Within PBEsol+DMFT, trigonal VTa<sub>2</sub>SiC<sub>4</sub> (P3m1) (at the lattice parameters of Ta<sub>2</sub>NbSiC<sub>4</sub>) is found to have a Sommerfeld coefficient of 13.072 mJ/(mol K²).

Within PBEsol+DMFT, monoclinic FeTlSe<sub>2</sub> (C2/m) (uniaxial [010] strain of -3%) (remark: not the ground state) is found to have a Sommerfeld coefficient of 9.744 mJ/(mol K²).

Within PBEsol+DMFT, tetragonal ZnNbSc<sub>2</sub> (P4/mmm) ((100) biaxial strain, ε = -2.4%) is found to have a Sommerfeld coefficient of 9.632 mJ/(mol K²).

Within PBEsol+DMFT, Co2Ga2Se5 (P-3m1) (at 1.5 GPa) is found to have a Sommerfeld coefficient of 43.569 mJ/(mol K²).